First-principles data

Mg$_2$Ga$_9$Al (space group P4/mmm, no. 123) / r²SCAN / unscreened plasma energy of free electrons: 9.43 eV / least unscreened plasma energy over polarisations: 8.69 eV / lowest plasmon: 13.83 eV / plasmonic quality −ε1/ε2 at 633 nm: 2.6 / sunlight absorbed by an opaque piece: 9 % / daylight through a 10 nm film: 9 %
BaAu2GaGe (space group P4/nmm) / r²SCAN / unscreened plasma energy of free electrons: 4.40 eV / least unscreened plasma energy over polarisations: 2.47 eV / lowest plasmon: 11.08 eV / plasmonic quality −ε1/ε2 at 633 nm: 0.41 / sunlight absorbed by an opaque piece: 35 % / daylight through a 10 nm film: 26 %
MgNiIn$_4$ (space group I4/mcm, no. 140) / r²SCAN / unscreened plasma energy of free electrons: 5.10 eV / least unscreened plasma energy over polarisations: 4.35 eV / lowest plasmon: 12.09 eV / plasmonic quality −ε1/ε2 at 633 nm: 0.35 / sunlight absorbed by an opaque piece: 28 % / daylight through a 10 nm film: 12 %
MgTiPd$_2$Cu$_2$Al$_2$ (space group P$\bar{4}$m2, no. 115) / r²SCAN / unscreened plasma energy of free electrons: 4.44 eV / least unscreened plasma energy over polarisations: 4.11 eV / lowest plasmon: 15.05 eV / sunlight absorbed by an opaque piece: 43 % / daylight through a 10 nm film: 25 % / width of hyperbolic range: 0.00 eV
Ba2PdCuAl6 (space group R-3m) / r²SCAN / unscreened plasma energy of free electrons: 3.16 eV / least unscreened plasma energy over polarisations: 3.08 eV / lowest plasmon: 11.61 eV / sunlight absorbed by an opaque piece: 42 % / daylight through a 10 nm film: 18 % / width of hyperbolic range: 0.00 eV
Sr2PtCuN (space group P4/mmm) / r²SCAN / unscreened plasma energy of free electrons: 1.57 eV / least unscreened plasma energy over polarisations: 1.22 eV / lowest plasmon: 9.93 eV / sunlight absorbed by an opaque piece: 59 % / daylight through a 10 nm film: 31 % / width of hyperbolic range: 0.00 eV
Ta$_8$Ir (space group I4/mmm, no. 139) / r²SCAN / unscreened plasma energy of free electrons: 5.26 eV / least unscreened plasma energy over polarisations: 4.42 eV / lowest plasmon: 22.46 eV / plasmonic quality −ε1/ε2 at 633 nm: 0.24 / sunlight absorbed by an opaque piece: 35 % / daylight through a 10 nm film: 20 %
CaHf$_4$N$_5$ (space group R$\bar{3}$m, no. 166) / r²SCAN / unscreened plasma energy of free electrons: 5.67 eV / least unscreened plasma energy over polarisations: 3.15 eV / lowest plasmon: 2.62 eV / width of clear window above plasmon: 0.19 eV / plasmonic quality −ε1/ε2 at 633 nm: 5.8 / sunlight absorbed by an opaque piece: 25 %